DFT results

compound; symmetry; case; method; result
TaGdBa2O6; Fm-3m, cubic; 155Gd Mössbauer spectrum; r2SCAN; "isomer shift against a source in SmPd3 (Gd) 0.43 mm/s; quadrupole coupling (Gd) 0.00 mm/s"
CoGdB4; Pbam, orthorhombic; 155Gd Mössbauer spectrum; r2SCAN; "isomer shift against a source in SmPd3 (Gd) 0.49 mm/s; quadrupole coupling (Gd) -1.14 mm/s; field gradient Vzz (Gd) -2.59 ×10²¹ V/m²; field gradient's asymmetry (Gd) 0.05"
Al10Ru2Gd; Cmcm, orthorhombic; 155Gd Mössbauer spectrum; r2SCAN; "isomer shift against a source in SmPd3 (Gd) 0.53 mm/s; quadrupole coupling (Gd) -0.91 mm/s; field gradient Vzz (Gd) -2.06 ×10²¹ V/m²; field gradient's asymmetry (Gd) 0.87"
ScGdO2; R-3m, rhombohedral; 155Gd Mössbauer spectrum; r2SCAN; "isomer shift against a source in SmPd3 (Gd) 0.53 mm/s; quadrupole coupling (Gd) 9.09 mm/s; field gradient Vzz (Gd) 20.7 ×10²¹ V/m²; field gradient's asymmetry (Gd) 0.00"
KGdMgSe3; Cmcm; 155Gd Mössbauer spectrum; r2SCAN+rVV10; "isomer shift against a source in SmPd3 (Gd) 0.51 mm/s; quadrupole coupling (Gd) 4.43 mm/s; field gradient Vzz (Gd) 10.1 ×10²¹ V/m²; field gradient's asymmetry (Gd) 0.36"
NaCl-type GdP; -; 155Gd Mössbauer spectrum; r2SCAN; "isomer shift against a source in SmPd3 (Gd) 0.51 mm/s; quadrupole coupling (Gd) -0.07 mm/s; field gradient Vzz (Gd) -0.168 ×10²¹ V/m²; field gradient's asymmetry (Gd) 0.00"
GdLa2SbO7; Imma, orthorhombic; 155Gd Mössbauer spectrum; r2SCAN; "isomer shift against a source in SmPd3 (Gd) 0.47 mm/s; quadrupole coupling (Gd) 10.97 mm/s; field gradient Vzz (Gd) 24.9 ×10²¹ V/m²; field gradient's asymmetry (Gd) 0.38"
orthorhombic GdF3; -; 155Gd Mössbauer spectrum; r2SCAN; "isomer shift against a source in SmPd3 (Gd) 0.63 mm/s; quadrupole coupling (Gd) 5.89 mm/s; field gradient Vzz (Gd) 13.4 ×10²¹ V/m²; field gradient's asymmetry (Gd) 0.39"
Tl2Sc2Gd2O; I4/mmm, tetragonal; 155Gd Mössbauer spectrum; r2SCAN; "isomer shift against a source in SmPd3 (Gd) 0.47 mm/s; quadrupole coupling (Gd) 2.53 mm/s; field gradient Vzz (Gd) 5.75 ×10²¹ V/m²; field gradient's asymmetry (Gd) 0.19"